Crystal, Space group, Case, Method, Remark, Result
elpasolite Cs2NaScF6, Fm-3m, -, DFT-r2SCAN, -, bulk modulus K 41 GPa
SrMg4Si2, P4_2/mnm, -, DFT-r2SCAN, -, electric field gradient (EFG) Vzz at strontium nuclei 0.44 ×10²¹ V/m²; EFG asymmetry (Sr) 0.08; size of the Sr NMR quadrupolar coupling CQ 3.22 MHz; position of the highest-frequency peak in the strontium NQR spectrum 0.536 MHz; electric field gradient (EFG) Vzz at magnesium nuclei 0.74 ×10²¹ V/m²; EFG asymmetry (Mg) 0.75
Mg2SnGeP4, I-4, aluminum at the germanium position (Al_Ge), r2SCAN with HSE06 band edges, further charges may be stable, (0/-) acceptor level above the valence band 0.19 eV; (0/-) acceptor level below the conduction band 2.08 eV
Cd3MgS2Te2, R3m, -, DFT-HSE06, -, calculated electronic band gap 1.00 eV
Ca11Fe2N10, Cm, -, DFT-r2SCAN, -, heat of formation -0.89 eV/atom
Sc6TeO12, R-3, magnesium at the scandium position (Mg_Sc), r2SCAN with HSE06 band edges, further charges may be stable, no. of unpaired electrons for defect charge +1 0.00; no. of unpaired electrons for defect charge 0 1; no. of unpaired electrons for defect charge -1 0.00
LiGaSe2, Pna2_1, at 300 K, DFT-r2SCAN, -, cubic anharmonic force as a percentage of the harmonic force at classical thermal displacements 21; 100 × τ_4ph⁻¹/τ_total⁻¹ for heat-carrying modes 13; percent of lattice heat conduction due to interband phonon tunneling 1
zinc-blende BePo, -, -, a fit to the RPA's screening (on r2SCAN's bands), -, inverse screening length 1.17 Å⁻¹
C7H6N2, P2_1, -, r2SCAN+rVV10, -, dNN(H–N) 1.03 Å; dNN(C–H) 1.08 Å; dNN(C–N) 1.33 Å; C–C nearest-neighbor distance 1.38 Å
LiCuPaTe3, Cmcm, -, r2SCAN+rVV10 shifted to the HSE06 gap, -, long-wavelength index of refraction 3.41; optical dielectric constant 11.6; n(589 nm) 3.39; double refraction at long wavelengths 1.044; optical anisotropy Δn (589 nm) 1.196; direct absorption onset at α = 1 μm⁻¹ 0.92 eV
Na3LaTi2Nb2O12, C2, -, r2SCAN shifted to the HSE06 gap, -, long-wavelength index of refraction 2.17; optical dielectric constant 4.70; n(589 nm) 2.24; double refraction at long wavelengths 0.026; optical anisotropy Δn (589 nm) 0.029; Abbe number 22
wolframite-type ScTaO4, -, "cobalt at the scandium position (Co_Sc), in the growth that favours it most", r2SCAN with HSE06 band edges, -, formation energy with the Fermi level at midgap 0.34 eV
Ca2Rh2ZnAl, Ibam, -, DFT-r2SCAN, -, lightness (L*) 80; a* 2; CIELAB b* 1; chroma C* 2
BaSrCuSi, R3m, -, r2SCAN+rVV10, -, cohesive energy (E_coh) 3.61 eV/atom; density 3.95 g/cm^3
"GeSb2Te4(0001) covered by PbSe(100), fit 2", -, -, r2SCAN+rVV10, -, W_sep 0.346 J/m2; minimum interfacial distance 3.49 Å; interface dipole (ID) -0.00938 eV
Hf3CoAl3Ge2, P-62m, -, DFT-r2SCAN, -, unscreened Drude ħω_p 3.08 eV; minimum unscreened plasma energy over polarizations 2.80 eV; lowest volume plasmon energy Ep 18.31 eV; total solar absorptance of an opaque surface 48 %; daylight transmission at 10 nm thickness 20 %; width of the hyperbolic frequency range 0.00 eV